monoclinic Tl₂Sn₃Te₄ (space group C2/m) by r2SCAN+rVV10 => energy above hull (E_hull) 42 meV per atom, cohesive energy of the solid 3.05 eV atom⁻¹, electronic density of states at the Fermi level N(EF) 0.018 per eV per atom, Sommerfeld constant without mass enhancement 0.36 mJ/(mol K²), density ρ 6.88 g/cm³, formation energy per atom including spin-orbit coupling -0.234 eV atom⁻¹
tetragonal Ti₂WRh₉ (space group P4/mmm) by DFT (r2SCAN) => energy above hull (E_hull) 0.0 meV per atom, cohesive energy of the solid 6.08 eV atom⁻¹, electronic density of states at the Fermi level N(EF) 0.53 per eV per atom, Sommerfeld constant without mass enhancement 15.1 mJ/(mol K²), density ρ 11.92 g/cm³, formation energy per atom including spin-orbit coupling -0.550 eV atom⁻¹
InAl3P4 (space group Pm) by PET-OMAD-S (machine-learned potential) => lowest optical-branch frequency at the BZ center (negative for an imaginary mode) 60.36 1/cm, average linear thermal expansion coefficient at 300 K 3.926 ppm/°C, mode-averaged Grüneisen parameter at T = 300 K 0.560, CP(T = 300 K) 170.32 J/(mol K), absolute entropy at 298.15 K 192.96 J/(mol K)
tetragonal FeCoPd₂P₂ (space group P4̄m2) by PBEsol+DMFT => Sommerfeld constant 10.338 mJ/(mol K²)
PuCoAl (space group Amm2) by DFT (r2SCAN) => energy above hull (E_hull) 94 meV per atom, cohesive energy of the solid 4.14 eV atom⁻¹, electronic density of states at the Fermi level N(EF) 0.68 per eV per atom, Sommerfeld constant without mass enhancement 4.80 mJ/(mol K²), density ρ 10.45 g/cm³, formation energy per atom including spin-orbit coupling -0.329 eV atom⁻¹
amorphous 60In₂O₃·40HfO₂ by r2SCAN+rVV10 (remark: a learned potential made the glass) => vibrational entropy at 300 K 2.68 k_B per atom, zero point energy EZP 61.2 meV per atom
NZP-type KZr₂(AsO₄)₃ by DFT (r2SCAN) => vibrational entropy S_vib at T = 50 K 45 J/(mol K), vibrational entropy S_vib at T = 100 K 124 J/(mol K), vibrational entropy S_vib at T = 200 K 275 J/(mol K), vibrational entropy S_vib at T = 298 K 396 J/(mol K), vibrational entropy S_vib at T = 600 K 657 J/(mol K), vibrational entropy S_vib at T = 1000 K 873 J/(mol K)
monoclinic Co₃NiSe₄S₄ (space group C2/m) by PBEsol+DMFT => Sommerfeld constant 18.28 mJ/(mol K²)
HfFeIrZn (space group F-43m) by PBEsol+DMFT => Sommerfeld constant 31.516 mJ/(mol K²)
monoclinic Cu₃Au₂Be₂ (space group C2/m) by DFT (r2SCAN) => energy above hull (E_hull) 6 meV per atom, cohesive energy of the solid 3.83 eV atom⁻¹, electronic density of states at the Fermi level N(EF) 0.24 per eV per atom, Sommerfeld constant without mass enhancement 3.92 mJ/(mol K²), density ρ 11.74 g/cm³, formation energy per atom including spin-orbit coupling -0.113 eV atom⁻¹
tetragonal PrBi₂O₄Br (space group P4/mmm) by DFT (r2SCAN) => molar heat capacity at constant volume at 50 K 54.4 J/(mol K), molar heat capacity at constant volume at 100 K 98.4 J/(mol K), molar heat capacity at constant volume at 200 K 150.4 J/(mol K), molar heat capacity at constant volume at 298 K 172.8 J/(mol K), molar heat capacity at constant volume at 600 K 192.0 J/(mol K), molar heat capacity at constant volume at 1000 K 196.8 J/(mol K)
Au₅Sn:Zn,Sb (4 Zn_Au per 20 Au sites, 1 Sb_Sn per 4 Sn sites) by DFT (r2SCAN) (remark: it fails the test of stability) => volume change relative to the constituent elements 1.67 %, formation energy (E_form) -0.0836 eV/atom, signed distance to the convex hull of competing phases (negative if stable) 0.0687 eV/atom
Heusler ErPd₂Sn(110) slab, 4.7 Å thick layer by PBEsol+DMFT => Sommerfeld constant 4.136 mJ/(mol K²)
monoclinic Ca₆Ag₂AuN (space group P2₁/c) by DFT (r2SCAN) => energy above hull (E_hull) 60 meV per atom, cohesive energy of the solid 3.17 eV atom⁻¹, electronic density of states at the Fermi level N(EF) 0.30 per eV per atom, Sommerfeld constant without mass enhancement 7.1 mJ/(mol K²), density ρ 4.14 g/cm³, formation energy per atom including spin-orbit coupling -0.529 eV atom⁻¹
orthorhombic Au₃In (space group Pmmn) by DFT (r2SCAN) => energy above hull (E_hull) 1 meV per atom, cohesive energy of the solid 3.31 eV atom⁻¹, electronic density of states at the Fermi level N(EF) 0.31 per eV per atom, Sommerfeld constant without mass enhancement 2.92 mJ/(mol K²), density ρ 15.92 g/cm³, formation energy per atom including spin-orbit coupling -0.138 eV atom⁻¹
monoclinic NbVCu (space group P2₁/m) by DFT (r2SCAN) => energy above hull (E_hull) 75 meV per atom, cohesive energy of the solid 4.97 eV atom⁻¹, electronic density of states at the Fermi level N(EF) 0.79 per eV per atom, Sommerfeld constant without mass enhancement 5.58 mJ/(mol K²), density ρ 7.98 g/cm³